DFT results

triclinic C7H8AgN5O3 [P-1] / r2SCAN+rVV10 / hull distance 370 meV per atom / cohesive energy of the solid 4.63 eV per atom / ρ_calc 2.37 g/cm3